Calculated properties

silver manganese phosphate (space group P-1), (011) face, outermost layer 2 O, subsurface 2 O and Ag2MnP2
functional: r²SCAN+U
surface energy per unit area: 0.61 J m-2

Ti2Rh2Cu2InAl (space group P-4m2)
functional: r²SCAN
absolute value of eQV_zz/h at the aluminum nucleus: 1.53 MHz
highest Al NQR frequency: 0.458 MHz

Cu2HgGe0.267Sn0.733S4 (space group I-42m), randomly mixed alloy
functional: r²SCAN
mean nearest-neighbour Ge–S distance: 2.27 Å
mean nearest-neighbour Sn–S distance: 2.44 Å

Co2Pt3 (space group I4/mmm)
functional: GGA-PBEsol
Drude plasma energy ħω_p in the majority-spin channel: 5.3 eV
N(EF) for majority spin: 0.19 per eV per atom
electron-phonon coupling strength in the majority-spin channel: 0.13
majority-spin transport electron-phonon coupling constant: 0.12
plasma frequency of the minority-spin carriers: 4.1 eV
minority-spin DOS at EF: 0.70 per eV per atom

BaAg3Zn2 (space group Cmcm)
functional: r²SCAN
real part of the dielectric constant at a wavelength of 633 nm: -13
imaginary part of the relative permittivity at 633 nm: 14

Zr3Ru5B2 (space group P4/mbm)
functional: r²SCAN
interband ε2 at 3 eV: 25
interband ε2 at 5 eV: 15

InGaZnO4 (space group P2/m), Sn on In's site next to a vacancy of O, an ordered alloy
functional: r²SCAN
charge-state transition level (1+/3+) referenced to the VBM: 1.16 eV

SrLaB12 (space group P4/mmm)
functional: r²SCAN
atomic volume: 10.3 Å³ per atom